Computed values

DFT-r2SCAN run on Y₃CuAg₂Sn₃ [P-62m, #189] finished: volume of the conventional unit cell (Z = 1) = 203.9 Å³, volume per atom = 22.66 Å³
SevenNet-l3i5 (machine-learned potential) run on ZrTi₃O₈ [Cm, #8] finished: volume of the conventional unit cell = 312.6 Å³, number of formula units Z = 2
r2SCAN+SOC run on TiZrN₂ [P-6m2, #187] finished: volume of the conventional unit cell = 43.14 Å³, number of formula units Z = 1
DFT-PBEsol run on BaCaNb2O6 [P4/mmm] finished: volume of the conventional unit cell = 130.6 Å³, number of formula units Z = 1, volume per atom = 13.06 Å³
r2SCAN+rVV10 run on Sr₂CaPbO [P4/mmm, #123] finished: volume of the conventional unit cell (5 atoms) = 128.1 Å³
DFT-r2SCAN run on Na₂EuSiO₄ [I-42m, #121] finished: volume of the conventional unit cell (Z = 2) = 207.8 Å³
DFT-HSE06 run on Pt₂ZnSi₂ [C2/m, #12] finished: volume of the conventional unit cell = 160.1 Å³, number of formula units Z = 2
SevenNet-0 (machine-learned potential) run on CoIr3Sb4Se4 [R3] finished: volume of the conventional unit cell (hexagonal axes, Z = 3) = 721.3 Å³
r2SCAN+rVV10 run on cesium nonachlorodibismuthate [P-3m1, #164] finished: volume of the conventional unit cell = 462.3 Å³, number of formula units Z = 1
DFT-HSE06 run on Ag8CuNi [Cmmm] finished: volume of the conventional unit cell = 327.4 Å³, number of formula units Z = 2
rVV10 run on WTi3Se5Te3 [P3m1] finished: volume of the conventional unit cell = 292.0 Å³, number of formula units Z = 1, volume per atom = 24.34 Å³
r2SCAN+rVV10 run on Cs₄PdP₂Se₈ [P2₁/c, #14] finished: volume of the conventional unit cell (Z = 2) = 996.6 Å³
DFT-PBEsol run on Y3In [P63/mmc] finished: volume of the conventional unit cell = 219.8 Å³, number of formula units Z = 2
r2SCAN+rVV10 run on RbK₂AgBr₅ [Cmc2₁, #36] finished: volume of the conventional unit cell = 1184 Å³, number of formula units Z = 4
DFT-r2SCAN run on PdAl6 [Cmcm] finished: volume of the conventional unit cell (28 atoms) = 449.7 Å³
DFT-r2SCAN run on LaFeNi₃Cu [P-6m2, #187] finished: volume of the conventional unit cell (6 atoms) = 88.02 Å³, volume per atom = 14.67 Å³
DFT-r2SCAN run on Fe₄NiIrSi₂ [P-4m2, #115] finished: volume of the conventional unit cell (8 atoms) = 93.52 Å³
DFT-r2SCAN run on Ni₅GaAl₂ [I4/mmm, #139] finished: volume of the conventional unit cell (16 atoms) = 182.4 Å³
DFT-PBEsol run on zinc blende indium phosphide finished: volume of the conventional unit cell = 203.2 Å³, number of formula units Z = 4
DFT-PBEsol run on Ta₂Cr₃Fe [R-3m, #166] finished: volume of the conventional unit cell (hexagonal axes) = 236.9 Å³, number of atoms in the cell = 18
r2SCAN+rVV10 run on rock salt thorium monoantimonide finished: volume of the conventional unit cell = 256.2 Å³, number of formula units Z = 4
MACE-MPA-0 (machine-learned potential) run on AgCu₂ [Cmcm, #63] finished: volume of the conventional unit cell (12 atoms) = 169.2 Å³
DFT-HSE06 run on In2ScAlAs4 [R3m] finished: volume of the conventional unit cell (hexagonal axes, 24 atoms) = 649.0 Å³, volume per atom = 27.04 Å³
RPBE run on C15 YPt₂ finished: volume of the conventional unit cell = 463.6 Å³, number of atoms in the cell = 24, volume per atom = 19.31 Å³
DFT-HSE06 run on SrB2C8 [Ima2] finished: volume of the conventional unit cell (Z = 4) = 563.2 Å³
SevenNet-0 (machine-learned potential) run on Cu₃AgBi₂O₈ [P-1, #2] finished: volume of the conventional unit cell = 173.0 Å³, number of formula units Z = 1
AM05 run on monoclinic lithium metaborate finished: volume of the conventional unit cell = 156.0 Å³, number of formula units Z = 4
r2SCAN+rVV10 run on Rh₂CuIn₃ [Cmmm, #65] finished: volume of the conventional unit cell = 195.9 Å³, number of formula units Z = 2, volume per atom = 16.33 Å³
DFT-r2SCAN run on Sc8SeS5 [Immm] finished: volume of the conventional unit cell = 548.3 Å³, number of formula units Z = 2
SCAN+rVV10 run on ordered Mo₀.₅W₁.₅Ta [P-3m1, #164] finished: volume of the conventional unit cell = 96.54 Å³, number of atoms in the cell = 6
DFT-r2SCAN run on V₃₆Rh₁₇PdC₁₈ [P-6m2, #187] finished: volume of the conventional unit cell = 819.4 Å³, number of atoms in the cell = 72
DFT-r2SCAN run on CsLiOsO₄ [I-4, #82] finished: volume of the conventional unit cell (14 atoms) = 297.9 Å³